Simulation summary

compound, space group, method, result
PdPoBr2, P21/m, r2SCAN+rVV10, electron effective mass at 16° from [10−1] 0.42 m_0; electron effective mass along the b axis 0.58 m_0; electron effective mass at 3° from [101] 0.69 m_0
Li2HgZrF8, I-4, r²SCAN, electron eff. mass (ab plane) 1.1 m_0; electron effective mass m_e* along the c direction 1.2 m_0
RuNiBa3SbO9, P-3m1, r2SCAN+U, electron eff. mass (ab plane) 15 m_0
UY3Rb4Se8, R-3m, r2SCAN+rVV10, electron eff. mass (ab plane) 0.44 m_0; electron effective mass m_e* along the c direction 0.76 m_0
Ga2Li2Se3S, C2, r²SCAN, electron effective mass at 6° from [10−1] 0.31 m_0; electron effective mass along the b axis 0.33 m_0; electron m* at 25° relative to the a–b plane normal 0.34 m_0
Rb2LiVSe4, Fddd, r2SCAN+rVV10, m_e* along a 1.1 m_0; electron effective mass m_e* along the c direction 2.3 m_0; electron effective mass along the b axis 3.9 m_0
Ge2VO6, C2/c, r2SCAN+U, electron effective mass along the b axis 7.0 m_0; electron effective mass m_e* at 4° from a 7.8 m_0; electron m* at 4° relative to the a–b plane normal 20 m_0
Ba3Po2Se, P-3m1, r2SCAN+rVV10, electron eff. mass (ab plane) 0.39 m_0; electron effective mass m_e* along the c direction 0.40 m_0